Crystal  Space group  Method  Result
Al3Cu2NiTiY2  Amm2  HSE12s  volume of the unit cell (18 atoms) 316.1 Å³
Co9Ni2Ir  P-62m  MACE-MPA-0 (machine-learned potential)  unit cell volume (Z = 1) 135.1 Å³
titanium tin oxide TiSnO4  Cmmm  r²SCAN  unit cell volume 135.0 Å³; number of atoms in the cell 12
Co3Pd2 intermetallic  I4/mmm  GGA-PBEsol  volume of the conventional unit cell (Z = 2) 122.1 Å³